Simulation summary

Calculations on RbNaSiO3 in P21 with r2SCAN, of the electrons alone, at long wavelengths yield an optical index n of 1.588 and a birefringence Δn of 0.016. Calculations on B-vanadia in C2/c with r2SCAN, of the electrons alone, at long wavelengths yield an optical index n of 2.818 and a birefringence Δn of 0.844. Experimentally, V2O5 (Pmmn) has a refractive index of 2.42. Calculations on LiMgF3 in P21/c with PBEsol, of the electrons alone, at long wavelengths yield an optical index n of 1.428 and a birefringence Δn of 0.000. Calculations on vanadium oxyphosphate in Pnma with r2SCAN, of the electrons alone, at long wavelengths yield an optical index n of 1.876 and a birefringence Δn of 0.236. Calculations on TlCuZrSe3 in Cmcm with r2SCAN, of the electrons alone, at long wavelengths yield an optical index n of 3.389 and a birefringence Δn of 0.606. Calculations on β-bismuth tantalate with r2SCAN, of the electrons alone, at long wavelengths yield an optical index n of 2.361 and a birefringence Δn of 0.108. With r2SCAN, of the electrons alone, at long wavelengths, we obtain for magnesium orthotitanate in P4122 an optical index n of 1.946 and a birefringence Δn of 0.027. Experimentally, Mg2TiO4 (cubic, Fd-3m) has a refractive index of 1.959 (at 589 nm). Calculations on Cu2AsPS2 in C2221 with r2SCAN, of the electrons alone yield an optical index n of 3.693 and a birefringence Δn of 0.149. With r2SCAN, of the electrons alone, at long wavelengths, we obtain for NaAgS in P4/nmm an optical index n of 2.430 and a birefringence Δn of 0.179. Calculations on KNa2B3O6 in C2 with r2SCAN, of the electrons alone, at long wavelengths yield an optical index n of 1.535 and a birefringence Δn of 0.107. Calculations on CaBeBr4 in Cmcm with r2SCAN, of the electrons alone yield an optical index n of 1.754 and a birefringence Δn of 0.026. With r2SCAN, of the electrons alone, at long wavelengths, we obtain for LiMgVO4 in Cmcm an optical index n of 1.847 and a birefringence Δn of 0.021. With r2SCAN, of the electrons alone, at long wavelengths, we obtain for ScP3O8F2 in P1 an optical index n of 1.544 and a birefringence Δn of 0.075. Calculations on BaLu2S4 in P2/m with r2SCAN, of the electrons alone, at long wavelengths yield an optical index n of 2.215 and a birefringence Δn of 0.178. Calculations on Sb2SiO5 in C2/c with PBEsol, of the electrons alone, at long wavelengths yield an optical index n of 1.952 and a birefringence Δn of 0.292. With r2SCAN, of the electrons alone, at long wavelengths, we obtain for cesium hexafluoroplatinate(IV) in P-3m1 an optical index n of 1.567 and a birefringence Δn of 0.035. When it is measured, the refractive index is 1.542 (single crystal, least principal value). Calculations on lutetium pyrosilicate in C2/m with r2SCAN, of the electrons alone, at long wavelengths yield an optical index n of 1.761 and a birefringence Δn of 0.063. As measured, Lu2Si2O7 (C2/m) has a refractive index of 1.74 (Ce-doped). Calculations on cesium lanthanum double tungstate in P4/nnc with r2SCAN, of the electrons alone, at long wavelengths yield an optical index n of 1.819 and a birefringence Δn of 0.003. Calculations on rubidium aluminate in I-42d with r2SCAN, of the electrons alone, at long wavelengths yield an optical index n of 1.645 and a birefringence Δn of 0.007. Calculations on ScTaO4 in I41md with r2SCAN, of the electrons alone, at long wavelengths yield an optical index n of 2.186 and a birefringence Δn of 0.079. With r2SCAN, of the electrons alone, at long wavelengths, we obtain for zircon-type yttrium arsenate in I41/amd an optical index n of 1.828 and a birefringence Δn of 0.116. Calculations on CsVMoO6 in Ima2 with r2SCAN, of the electrons alone, at long wavelengths yield an optical index n of 2.252 and a birefringence Δn of 0.326. With r2SCAN, of the electrons alone, at long wavelengths, we obtain for Pb2RhF7 in P21/c an optical index n of 1.843 and a birefringence Δn of 0.027. With r2SCAN, of the electrons alone, at long wavelengths, we obtain for rubidium hexafluorotantalate in Fm-3m an optical index n of 1.287 and a birefringence Δn of 0.000.